First-principles data

Crystal  Symmetry  Method  Total spin moment [μB per formula unit]
YAu<sub>3</sub>  #221  DFT (PBE)  0.00